DFT results

Compound & Symmetry & Theory & Result \\
\hline
monoclinic HfWS₄ & P2₁ & PET-MAD-S 1.6 (machine-learned potential) & unit cell volume (12 atoms) 220.1 Å³; volume per atom 18.35 Å³ \\
monoclinic BaCoNiF₆ & Cc & PBE+U & unit cell volume 568.1 Å³; number of atoms in the cell 36 \\
TaNbN2 & Pmm2 & PET-OMat-S (machine-learned potential) & unit cell volume (4 atoms) 44.14 Å³ \\
cubic RbK₂P & Fm3̄m & r²SCAN+D3(BJ) & unit cell volume (16 atoms) 488.5 Å³; volume per atom 30.53 Å³ \\